DFT results

1. Sr2Fe2O5 (space group Cmmm, orthorhombic): HSE06 net magnetic moment 0.00 μB per formula unit